Simulation summary

At the PET-OMat-S (machine-learned potential) level, SiGe (No. 53) shows a volume of the conventional unit cell of 175.7 Å³, a number of formula units Z of 4 and a volume per atom of 21.97 Å³. According to r²SCAN+rVV10, NaBr·H$_2$O (No. 51) has a conventional cell volume of 154.3 Å³ and a number of atoms in the cell of 10. At the GFN1-xTB (tight binding) level, Ni4GeSi3 (Pm) (remark: doubtful: it relaxed to a cell whose proportions differ from the given one's by over 8%) shows a cell volume V of 110.7 Å³, a number of formula units Z of 1 and a volume per atom of 13.83 Å³. According to HSE06 hybrid DFT, RbN$_3$ (No. 166) has a unit cell volume (hexagonal axes, 12 atoms) of 288.4 Å³ and a volume per atom of 24.03 Å³.